Simulation summary

Heusler AgAuZn2
functional: r²SCAN
bulk modulus B: 124 GPa

hexagonal O12Se2TlV3 in P63, absolute temperature 300 K
functional: r2SCAN+rVV10
median velocity of phonons carrying heat along the best-conducting direction: 1.3 km/s

CaZn2GaGe in Imm2
functional: r²SCAN
average imaginary part of the interband relative permittivity (800–2500 nm): 16

Fe3Ge in Fm-3m, Co substituting for Ge, 1 in 8
functional: r²SCAN
a-axis lattice constant: 5.755 Å
mean dopant-site bond length (CN = 8): 2.428 Å
ΔV/V (per-atom volumes): 0.135 %